compound  symmetry  case  method  Sommerfeld constant [mJ/(mol K²)]  experimental value
HfP₂Pd₂(11-20)  P-3m1  film thickness 3.9 Å  PBEsol+DMFT  5.790  -
C₂NbTa₃  Pm  -  PBEsol+DMFT  3.408  -
LaRhSc₂Zn₂  I4mm  -  PBEsol+DMFT  11.664  -
TiW2CrN2  P4mm  (110) surface, 4.2 Å film  PBEsol+DMFT  11.664  -
MoV₁₀  C2/m  -  PBEsol+DMFT  53.50  -
Fe₂Hf  Fd-3m  -  PBEsol+DMFT  28.071  -
CoFeTiV  F-43m  -  PBEsol+DMFT  35.292  -
Hf2Ir2Co2InGa  P-4m2  -2% biaxial strain in the (001) plane  PBEsol+DMFT  25.880  -
Al₂Co₃Ga(110)  P4/mmm  film thickness 4.0 Å  PBEsol+DMFT  56.142  -
MnNi₃S₄  P-43m  -  PBEsol+DMFT  9.520  -
AlNb  C2/m  -  PBEsol+DMFT  2.396  -
Co2PtAl3  Cmmm  -  PBEsol+DMFT  7.482  -
RuAl4  P-6m2  on the lattice of AgAl4  PBEsol+DMFT  5.990  -
BiNbRh  F-43m  -  PBEsol+DMFT  18.189  -
cobalt(III) selenide (Co2Se3)  P2₁/m  +1% [001] uniaxial strain  PBEsol+DMFT  8.460  -
IrCu2Ni  I4/mmm  -  PBEsol+DMFT  24.348  -
CV₂  P-3m1  (11-20) biaxial strain, ε = -2%  PBEsol+DMFT  3.531  unstrained VC0.5 (alloy, orthorhombic, Pbcn): Sommerfeld coefficient = 2.27 mJ/(mol K²)
B₂CrRe  Amm2  -  PBEsol+DMFT  7.368  -
Ta2V3N5  P-6m2  -  PBEsol+DMFT  2.00  -
Ni5Zn2As  I4/mmm  -  PBEsol+DMFT  14.744  -
FePdPtTe₆  P312  -  PBEsol+DMFT  17.181  -
TiIrCoAl  F-43m  -  PBEsol+DMFT  21.444  -
LaScPd2InGa  P21/m  -  PBEsol+DMFT  7.386  -
Ni₄PdPt₃  P4mm  -  PBEsol+DMFT  61.952  -